DFT results

LiPd2Si (space group Fm-3m); DFT (r2SCAN); unit cell volume 205.8 Å³; number of atoms in the cell 16; volume per atom 12.86 Å³
triclinic WSCl₄ (tungsten thiotetrachloride) (space group P-1); DFT (PBE); unit cell volume 457.8 Å³; number of formula units Z 2
orthorhombic BaSc₂F₈ (space group Cmmm); r2SCAN+rVV10; unit-cell volume (Z = 2) 404.4 Å³
tetragonal Ti₂Ni₉Ge (space group P4/mmm); DFT (r2SCAN); unit-cell volume 135.1 Å³; number of formula units Z 1
monoclinic GaGeSiO₆ (space group P2); MACE-MPA-0 (machine-learned potential); cell volume V 149.9 Å³; number of formula units Z 1; volume per atom 16.65 Å³
rhombohedral SrLu₂HfO₆ (space group R-3); DFT (r2SCAN); unit cell volume (hexagonal axes) 447.6 Å³; number of formula units Z 3; volume per atom 14.92 Å³
orthorhombic Y₂PdGa (space group Pmma); DFT (r2SCAN); conventional cell volume (8 atoms) 185.7 Å³
MnTcI2Br4 (space group P1); r2SCAN+U; unit-cell volume (Z = 1) 267.8 Å³; volume per atom 33.47 Å³
SrCa3Pd4 (space group P4/mmm); DFT (r2SCAN); unit-cell volume 180.1 Å³; number of atoms in the cell 8
monoclinic RuCo₂Ni₃Cu₂ (space group C2/m); DFT (PBEsol); volume of the unit cell 176.4 Å³; number of atoms in the cell 16
monoclinic ZrMoTi₂Si₄ (space group Pm); DFT (r2SCAN); unit cell volume (Z = 1) 122.1 Å³; volume per atom 15.27 Å³
tetragonal BaMg₂AgZn (space group I4mm); DFT (PBEsol); conventional cell volume 253.5 Å³; number of formula units Z 2; volume per atom 25.35 Å³
Al5NAs3Sb (space group Cm); PET-OMat-S (machine-learned potential); unit cell volume 448.5 Å³; number of atoms in the cell 20
orthorhombic In₄AlAs₂P₃ (space group Imm2); SOGGA; conventional cell volume 502.5 Å³; number of formula units Z 2
Sc2SiSe (space group R-3m); DFT (r2SCAN); cell volume (hexagonal axes, 12 atoms) 247.8 Å³
tetragonal YSb₂O₄Br (space group P4/mmm); DFT (PBEsol); volume of the unit cell 126.9 Å³; number of formula units Z 1
CaBeSiO4 (space group Cc); DFT (r2SCAN); conventional cell volume 307.4 Å³; number of formula units Z 4
monoclinic CdHgZn₃Te₅ (space group Cm); DFT (r2SCAN); unit cell volume 621.9 Å³; number of formula units Z 2
tetragonal Sc₂NiAl (space group P4/mmm); vdW-DF2; unit cell volume (Z = 1) 73.44 Å³; volume per atom 18.36 Å³
monoclinic Zr₃Ir₇Si₄ (space group C2/m); DFT (r2SCAN); unit cell volume 429.5 Å³; number of formula units Z 2; volume per atom 15.34 Å³
orthorhombic AgS₂TaO₇ (space group Cmcm); rev-vdW-DF2; cell volume V (44 atoms) 606.8 Å³
hexagonal AgZrPd₂ (space group P6₃/mmc); EAM (force field); unit cell volume 147.2 Å³; number of formula units Z 2
cubic NbFe₃Co₄ (space group Im-3m); DFT (PBE); unit cell volume 195.8 Å³; number of atoms in the cell 16; volume per atom 12.24 Å³
Ca2AgSi (space group Fm-3m); MS-PBEl; volume of the conventional unit cell (Z = 4) 392.8 Å³